{"compound": "GaN", "system": "As_N-Sn_Ga complex", "method": "HSE06 hybrid DFT", "net spin moment (charge +1) [μB]": 0}